When Tl₅Rh₂Cl₁₂ (space group C2/m, monoclinic) is calculated with r2SCAN+rVV10, the occupied Cl 3p band centre relative to EF is -3.67 eV.
When Y₆As₂P₃Te (space group C2/m, monoclinic) is calculated with r²SCAN, the occupied P 3p band centre relative to EF is -2.99 eV, the number of electrons in occupied 5s states per Te atom is 1.6, the occupied Te 5s band centre relative to EF is -12.43 eV, the number of electrons in occupied 5p states per Te atom is 4.5 and the occupied Te 5p band centre relative to EF is -4.02 eV.
When GdSb (space group Fm-3m) is calculated with r2SCAN+rVV10, the occupied Sb 5p band centre relative to EF is -2.09 eV.
We ran r²SCAN on YMnCoC₂ (space group I4̄m2, tetragonal) and found that its occupied C 2p band centre relative to EF is -4.71 eV.